First-principles data

compound  space group  theory  volume-normalised absorption cross-section of a small spherical particle in water over 400–700 nm [μm²/μm³]  volume-normalised absorption cross-section of a small spherical particle in water over 700–1350 nm [μm²/μm³]
orthorhombic Pt4HfMg3  #51  r2SCAN  18  4.2
Zr3BS2  C2/m  r2SCAN  18  6.8